DFT results

osmium iridium tin arsenide OsIrSnAs3 (Pm), element: Sn by a learned potential, harmonic, at constant volume, on a structure that the potential relaxed and DFT didn't -> harmonic heat capacity at 298 K by a learned potential 139.8 J/(mol K)